With r2SCAN+rVV10, we obtain for C$_{13}$H$_{12}$O$_2$ (No. 2) an average atomic basin volume of carbon from Bader analysis of 10.1 Å3, an average atomic basin volume of hydrogen from Bader analysis of 6.1 Å3 and an average atomic basin volume of oxygen from Bader analysis of 17.3 Å3.
Calculations on Tl$_6$SeI$_4$ (thallium selenoiodide) (No. 128) with r2SCAN+rVV10 yield a gravimetric heat capacity at constant volume (298 K) of 0.150 J/g·K.
Calculations on NaRa$_2$O$_6$Br (No. 225) with GGA-PBEsol yield an electron effective mass m* of 0.41 m₀.
Calculations on a (010)-oriented GeB$_3$ surface (No. 74) (terminated by half a plane of Ge over Ge, from the bulk band edges) with r²SCAN yield a surface electron affinity χ of 3.61 eV.
Calculations on Mn$_3$CP (No. 63) with r²SCAN yield a cell volume per atom of 10.8 Å3/atom.
Calculations on θ-aluminum fluoride (for T = 300 K) with r²SCAN yield a lattice thermal conductivity (κ$_l$) along [100] of 4.6 W/(m K), a κ$_{lat}$ (b axis) of 4.6 W/(m K) and a κ$_{lat}$ (c axis) of 4.5 W/(m K). In the lab, AlF3 (phase not stated) shows a thermal conductivity of 0.31 W/(m K) (cross-plane, 0.194-0.544 um film on sapphire).
Calculations on Na on As's site in Na3AsS3 (P213) (in the growth that favours it most) with r2SCAN with HSE06 band edges yield a defect formation enthalpy with the Fermi energy at midgap of 0.84 eV.
Calculations on RbPbSbBr$_6$ (No. 149) with r2SCAN+rVV10 yield a magnitude of the Br quadrupole coupling constant of 145 MHz and a highest zero-field quadrupole resonance frequency of the Br nuclei of 80.9 MHz.